Computed values

## Pt10CdSbSi2 (I4/mmm)
r2SCAN+rVV10+SOC results
unit cell volume: 440.3 Å³
number of atoms in the cell: 28

## ordered Ta2Mo0.5W0.5O6 (C2/m)
PET-OMat-S (machine-learned potential) results
unit cell volume: 443.6 Å³
number of atoms in the cell: 36

## Ca3Ag3P2As (P-6)
r2SCAN+D3(BJ) results
unit cell volume (9 atoms): 179.5 Å³

## KBaSb (P63/mmc)
r2SCAN+rVV10 results
unit cell volume: 229.5 Å³
number of formula units Z: 2

## KMgP (P4/nmm)
PBEsol results
unit cell volume (Z = 2): 147.1 Å³

## Ag9InGaBi (P3m1)
AM05 results
unit cell volume (Z = 1): 219.3 Å³

## CdMnS2 (Pmn21)
PBE results
unit cell volume: 192.3 Å³
number of atoms in the cell: 8

## Co2GeSi (P21)
PBE results
unit cell volume: 93.22 Å³
number of formula units Z: 2